Task: estimate the MACE-MPA-0 (machine-learned potential) result for VMnAl (I4mm).
Answer: lowest optical phonon frequency at Γ (imaginary shown as negative) 155.9 cm^-1

Q: What does LDA give for GaSe (P6_3/mmc) (on the lattice of GaS)?
A: The lowest optical phonon frequency at Γ (imaginary shown as negative) is 34.48 cm^-1.

Q: What does GGA-PBEsol give for Mg2LuZn4 (I4/mmm)?
A: The lowest optical phonon frequency at Γ (imaginary shown as negative) is 44.74 cm^-1.

Task: estimate the r²SCAN result for PdAuAgIn2 (P3m1) (on the lattice of NiAuAgIn2).
Answer: lowest optical phonon frequency at Γ (imaginary shown as negative) 66.62 cm^-1

Q: What does r²SCAN give for Mg2Ni3As (R-3m)?
A: The lowest optical phonon frequency at Γ (imaginary shown as negative) is 120.7 cm^-1.

Task: estimate the r²SCAN result for TiAg5 (P4/mmm) (on the lattice of HfAg5).
Answer: lowest optical phonon frequency at Γ (imaginary shown as negative) 55.81 cm^-1

Q: What does PET-OMat-S (machine-learned potential) give for Sc4Fe3Pd (Cmmm) (remark: doubtful: it relaxed to a cell whose proportions differ from the given one's by over 8%)?
A: The lowest optical phonon frequency at Γ (imaginary shown as negative) is 108.0 cm^-1.

Task: estimate the PET-MAD-S 1.6 (machine-learned potential) result for RbLiGeF6 (P312).
Answer: lowest optical phonon frequency at Γ (imaginary shown as negative) 68.08 cm^-1

Q: What does SevenNet-l3i5 (machine-learned potential) give for MnCo3 (R-3m)?
A: The lowest optical phonon frequency at Γ (imaginary shown as negative) is 98.53 cm^-1.

Q: What does HSE give for Pd2In3 (P-3m1) (+2% uniaxial strain along [11-20], other dimensions held)?
A: The lowest optical phonon frequency at Γ (imaginary shown as negative) is 83.03 cm^-1.

Task: estimate the PET-MAD-S 1.6 (machine-learned potential) result for BaAu2GeSe4 (I222).
Answer: lowest optical phonon frequency at Γ (imaginary shown as negative) 27.43 cm^-1, lattice thermal conductivity (κxx + κyy + κzz)/3 at 300 K 0.836 W m-1 K-1 and mean phonon thermal conductivity κph at 300 K, excluding phonon-isotope scattering 0.845 W m-1 K-1

Task: estimate the GGA-PBEsol result for ZrSi2Ge (I4/mmm).
Answer: lowest optical phonon frequency at Γ (imaginary shown as negative) 87.24 cm^-1

Task: estimate the MACE-MPA-0 (machine-learned potential) result for Ti5MoCo4 (P4/mmm) (+1.5% biaxial strain in the (110) plane).
Answer: lowest optical phonon frequency at Γ (imaginary shown as negative) 53.41 cm^-1

Task: estimate the r²SCAN result for Ca2Pt2Cd (Immm).
Answer: lowest optical phonon frequency at Γ (imaginary shown as negative) 73.43 cm^-1, electron-phonon coupling constant λ 0.245 and electronic MFP λe (T = 300 K) 14.77 nm

Q: What does SevenNet-0 (machine-learned potential) give for MoNi3 (Pmmn)?
A: The lowest optical phonon frequency at Γ (imaginary shown as negative) is 115.2 cm^-1.

Task: estimate the r²SCAN result for Sc2FeCo3 (P6_3/mmc) (remark: doubtful).
Answer: lowest optical phonon frequency at Γ (imaginary shown as negative) 72.03 cm^-1

Q: What does SevenNet-0 (machine-learned potential) give for CrSi2 (P6_422)?
A: The lowest optical phonon frequency at Γ (imaginary shown as negative) is 118.9 cm^-1.

Q: What does HISS give for MgYZn4 (Immm)?
A: The lowest optical phonon frequency at Γ (imaginary shown as negative) is -62.16 cm^-1.

Q: What does GGA-PBEsol give for Mg2CdZn3O6 (P3m1) (+0.8% biaxial strain in the (10-10) plane)?
A: The lowest optical phonon frequency at Γ (imaginary shown as negative) is 58.68 cm^-1.

Task: estimate the PET-OMat-S (machine-learned potential) result for SrMnRhP2 (I-4m2).
Answer: lowest optical phonon frequency at Γ (imaginary shown as negative) 98.42 cm^-1

Q: What does PET-OMat-S (machine-learned potential) give for ordered Sn1.5Si1.5Pb (P3m1)?
A: The lowest optical phonon frequency at Γ (imaginary shown as negative) is 27.71 cm^-1.

Task: estimate the LDA result for ordered CdS0.8Te0.2 (R3m).
Answer: lowest optical phonon frequency at Γ (imaginary shown as negative) 19.21 cm^-1

Task: estimate the GGA-PBEsol result for YRh2Zn3 (P6/mmm).
Answer: lowest optical phonon frequency at Γ (imaginary shown as negative) 85.70 cm^-1, ρph(300 K) in the ab plane 22.08 μΩ cm, c-axis electron-phonon resistivity at 300 K 12.12 μΩ cm, electron-phonon coupling constant λ 0.331 and electronic MFP λe (T = 300 K) 8.005 nm

Task: estimate the r²SCAN+rVV10 result for ZrV2S4Se2 (P-3m1) (-1.5% biaxial strain in the (0001) plane).
Answer: lowest optical phonon frequency at Γ (imaginary shown as negative) 27.73 cm^-1